| crystal | symmetry | method | ZT at optimal n-type doping (T = 300 K, calculated κL) |
|---|---|---|---|
| chalcopyrite CdSiAs2 | I-42d | derived from AMSET without the carriers' screening of phonons (r²SCAN's bands fitted to HSE06's, with spin-orbit coupling), and from the phonons' Boltzmann equation (r²SCAN) | 0.0309 |